According to r²SCAN, Hf3TiZn8 in P3m1 has a per-atom electron population of the occupied Hf(5d) states of 3.6, an E_F-referenced center of mass of the occupied Hf 5d partial DOS of -1.82 eV, a per-atom electron population of the occupied Ti(3d) states of 3.1, an E_F-referenced center of mass of the occupied Ti 3d partial DOS of -1.14 eV, a per-atom electron population of the occupied Zn(3d) states of 9.9 and an E_F-referenced center of mass of the occupied Zn 3d partial DOS of -7.44 eV.

According to r²SCAN, SrCu3Si in P4/nmm has an Im ε_inter at ħω = 3 eV of 7.1 and an Im ε_inter at ħω = 5 eV of 5.0.